Q: What does r²SCAN+rVV10 give for ZrSnO4 (space group Cmmm)?
A: The unit-cell volume (12 atoms) is 149.3 Å³.

Task: estimate the r²SCAN+rVV10 result for AsCl$_{5}$Sr$_{4}$ (space group C2/m, no. 12).
Answer: volume of the conventional unit cell 617.4 Å³ and number of atoms in the cell 20

Q: What does r²SCANh give for LuZnGaO4 (space group R3m)?
A: The cell volume (hexagonal axes, 21 atoms) is 249.7 Å³.

Task: estimate the r²SCAN+D4 result for SbSe$_{3}$Yb (space group P2$_{1}$/c, no. 14).
Answer: volume of the unit cell 489.6 Å³ and number of formula units Z 4

Q: What does r²SCAN+U give for K2WF7 (space group P21)?
A: The cell volume V (20 atoms) is 363.6 Å³ and the volume per atom is 18.18 Å³.

Task: estimate the r2SCAN result for Ga$_{3}$Ir$_{4}$La$_{2}$Mg (space group P$\bar{4}$m2, no. 115).
Answer: conventional cell volume 191.8 Å³ and number of formula units Z 1

Task: estimate the vdW-DF3-opt2 result for α-GeS.
Answer: cell volume 165.7 Å³ and number of atoms in the cell 8

Task: estimate the PBE+D3(BJ) result for ordered BiSbSe$_{1.5}$Te$_{1.5}$ (space group Cm, no. 8).
Answer: cell volume (20 atoms) 597.5 Å³

Task: estimate the rev-vdW-DF2 result for Hf$_{2}$Se$_{10}$Sn$_{3}$ (space group C2/m, no. 12).
Answer: cell volume V (Z = 2) 777.0 Å³

Task: estimate the PET-OMat-S+D3(BJ) (machine-learned potential) result for WSSe (space group P3m1).
Answer: unit cell volume (12 atoms) 225.1 Å³

Task: estimate the RPBE result for PdAg2Sn (space group Fm-3m).
Answer: cell volume (16 atoms) 306.4 Å³

Q: What does MACE-MPA-0 (machine-learned potential) give for Al$_{4}$CdO$_{8}$Zn (space group F$\bar{4}$3m, no. 216)?
A: The unit cell volume is 575.2 Å³ and the number of formula units Z is 4.